{"formula": "CaC2", "sg": "I4/mmm", "case": "point defect V(C)", "xc": "r2SCAN with HSE06 band edges", "unpaired electrons (charge +1)": 1, "unpaired electrons (charge 0)": 2}
{"formula": "BaLaAuSeS2", "sg": "Cmcm", "case": "Au vacancy", "xc": "r2SCAN+rVV10 with HSE06 band edges", "remark": "further charges may be stable", "unpaired electrons (charge 0)": 1, "unpaired electrons (charge -1)": 0.00}
{"formula": "CsTaB2O6", "sg": "Pmn2_1", "case": "point defect Ti(Ta)", "xc": "r2SCAN with HSE06 band edges", "remark": "further charges may be stable", "unpaired electrons (charge +1)": 0.00, "unpaired electrons (charge 0)": 1, "unpaired electrons (charge -1)": 0.00}
{"formula": "BaZn2(AsO4)2", "sg": "P2_1/c", "case": "point defect Li(Zn), site 4e at 0.43 0.08 0.72", "xc": "r2SCAN with HSE06 band edges", "remark": "further charges may be stable", "unpaired electrons (charge 0)": 1, "unpaired electrons (charge -1)": 0.00}